{"formula": "PtLa2", "sg": "Pnnm", "xc": "r2SCAN", "unit cell volume (6 atoms) [Å³]": 206.0}
{"formula": "In2HgCdF10", "sg": "P-1", "xc": "r2SCAN", "cell volume V (14 atoms) [Å³]": 217.0}
{"formula": "Ag2Cu7", "sg": "Immm", "xc": "r²SCAN+D4", "conventional cell volume [Å³]": 227.5, "number of formula units Z": 2}
{"formula": "Fe2BC", "sg": "P-6m2", "xc": "SevenNet-l3i5 (machine-learned potential)", "unit-cell volume [Å³]": 129.9, "number of formula units Z": 4}
{"formula": "NpRh2Li3S6", "sg": "C2/m", "xc": "r2SCAN", "unit cell volume (Z = 2) [Å³]": 408.7, "volume per atom [Å³]": 17.03}
{"formula": "AgLiF4", "sg": "C2/c", "xc": "r2SCAN", "unit cell volume (24 atoms) [Å³]": 287.0}
{"formula": "Ni9FeMn2", "sg": "P-3m1", "xc": "PBEsol", "unit cell volume (Z = 1) [Å³]": 128.9, "volume per atom [Å³]": 10.74}
{"formula": "Li4MgN2", "sg": "R3m", "xc": "r2SCAN", "unit cell volume (hexagonal axes) [Å³]": 386.8, "number of atoms in the cell": 42, "volume per atom [Å³]": 9.210}
{"formula": "W4HN71", "sg": "P1", "xc": "HSE06+D3", "conventional cell volume (Z = 1) [Å³]": 1178, "volume per atom [Å³]": 15.50}
{"formula": "HgCu2SiSTe3", "sg": "Cm", "xc": "PET-OMat-S (machine-learned potential)", "unit cell volume (Z = 2) [Å³]": 420.6}
{"formula": "In4Fe8Sc", "sg": "I4/mmm", "xc": "r2SCAN", "cell volume V [Å³]": 411.3, "number of atoms in the cell": 26}
{"formula": "PbCu2Mg3", "sg": "P4/mmm", "xc": "PBEsol", "unit-cell volume [Å³]": 110.9, "number of atoms in the cell": 6, "volume per atom [Å³]": 18.48}
{"formula": "Ga2SrHBr5", "sg": "P2_12_12_1", "xc": "r2SCAN", "cell volume V [Å³]": 1126, "number of atoms in the cell": 36, "volume per atom [Å³]": 31.27}
{"formula": "iron monosilicide (FeSi)", "sg": "Fm-3m", "xc": "LDA", "remark": "not the ground state; doubtful", "volume of the conventional unit cell (8 atoms) [Å³]": 95.72}
{"formula": "Mo5TiTa2", "sg": "I4/mmm", "xc": "r²SCAN+SOC", "unit cell volume (Z = 2) [Å³]": 257.6}
{"formula": "Ba2MnTeO6", "sg": "Fm-3m", "xc": "HSE06", "unit-cell volume [Å³]": 554.4, "number of formula units Z": 4, "volume per atom [Å³]": 13.86}
{"formula": "Nb2TiMo", "sg": "P4/mmm", "xc": "r2SCAN", "volume of the unit cell (Z = 1) [Å³]": 68.43, "volume per atom [Å³]": 17.11}
{"formula": "lead(II) metavanadate (PbV2O6)", "sg": "C2/m", "xc": "r2SCAN", "conventional cell volume (18 atoms) [Å³]": 274.7}
{"formula": "Hf2CN", "sg": "Pmmn", "xc": "PET-OMAD-S (machine-learned potential)", "cell volume [Å³]": 94.51, "number of atoms in the cell": 8}
{"formula": "MgPt5Be4", "sg": "P4/mmm", "xc": "r2SCAN", "unit cell volume [Å³]": 121.7, "number of formula units Z": 1}
{"formula": "WVO5", "sg": "Amm2", "xc": "PBE", "volume of the conventional unit cell [Å³]": 178.5, "number of formula units Z": 2}
{"formula": "KRb2OCl", "sg": "Cmcm", "xc": "PET-OMAD-S (machine-learned potential)", "cell volume V (Z = 4) [Å³]": 569.7}
{"formula": "fcc metallic silver", "xc": "PET-OMat-S (machine-learned potential)", "unit cell volume [Å³]": 71.45, "number of atoms in the cell": 4}
{"formula": "PHF2", "sg": "P-1", "xc": "r²SCAN+D4", "volume of the unit cell (8 atoms) [Å³]": 109.4}